Simulation summary

r2SCAN predicts that LiAu<sub>3</sub>Sn<sub>4</sub> in P6<sub>3</sub>mc has a C<sub>11</sub> of 100 GPa, a C<sub>12</sub> of 57.6 GPa, a C<sub>13</sub> of 53.7 GPa, a C<sub>33</sub> of 122 GPa and a C<sub>44</sub> of 21.2 GPa. r2SCAN+U gives SrFeCr2O8 in C2/m a C<sub>11</sub> of 122 GPa, a C<sub>12</sub> of 57.8 GPa, a C<sub>13</sub> of 56.5 GPa, a C<sub>22</sub> of 111 GPa, a C<sub>23</sub> of 49.3 GPa and a C<sub>33</sub> of 83.1 GPa. r2SCAN predicts that NaAlSi<sub>2</sub>O<sub>6</sub> jadeite has a C<sub>11</sub> of 255 GPa, a C<sub>12</sub> of 79.1 GPa, a C<sub>13</sub> of 64.2 GPa, a C<sub>22</sub> of 258 GPa, a C<sub>23</sub> of 85.8 GPa and a C<sub>33</sub> of 302 GPa. r2SCAN predicts that Ca<sub>2</sub>PtAlO<sub>6</sub> in P2<sub>1</sub>/c has a C<sub>44</sub> of 110 GPa, a C<sub>55</sub> of 91.5 GPa, a C<sub>66</sub> of 80.2 GPa, a C<sub>15</sub> of -6.7 GPa, a C<sub>25</sub> of -9.1 GPa and a C<sub>35</sub> of 13.7 GPa. r2SCAN+rVV10 predicts that CaLaAgTeSe<sub>2</sub> in Cmcm has a C<sub>44</sub> of 1.2 GPa, a C<sub>55</sub> of 20.4 GPa and a C<sub>66</sub> of 20.9 GPa. r2SCAN gives PrMgSn in I4/mmm a C<sub>11</sub> of 106 GPa, a C<sub>12</sub> of 50.6 GPa, a C<sub>13</sub> of 19.8 GPa, a C<sub>33</sub> of 117 GPa, a C<sub>44</sub> of 30.3 GPa and a C<sub>66</sub> of 67.2 GPa. r2SCAN predicts that hexagonal zinc metatitanate has a C<sub>11</sub> of 349 GPa, a C<sub>12</sub> of 176 GPa, a C<sub>13</sub> of 114 GPa, a C<sub>33</sub> of 272 GPa, a C<sub>44</sub> of 41.6 GPa and a C<sub>14</sub> of 21.2 GPa. r2SCAN gives Cu<sub>2</sub>InS<sub>3</sub> in Cc a C<sub>44</sub> of 20.3 GPa, a C<sub>55</sub> of 22.4 GPa, a C<sub>66</sub> of 30.4 GPa, a C<sub>15</sub> of 11.8 GPa, a C<sub>25</sub> of -11.3 GPa and a C<sub>35</sub> of 0.2 GPa.